Crystal, Symmetry, Method, E(VB) − E(VB−1) [eV]
RbCa2GaO4, Cmcm, r2SCAN meta-GGA, 0.00
C12H8N2O4Pd, P21/c, r²SCAN+rVV10, 0.00
BaC4O4, I4/mcm, r2SCAN meta-GGA, 0.13
BaCaHgP2, Cmc21, r²SCAN+rVV10, 0.11
TeSe2, P-3m1, r²SCAN+rVV10, 0.84
CuAlTeSe, Cc, r2SCAN meta-GGA, 0.09
KScSiSe4, P21/m, r²SCAN+rVV10, 0.33
Dy2CdTe4, Fd-3m, r²SCAN+rVV10, 0.00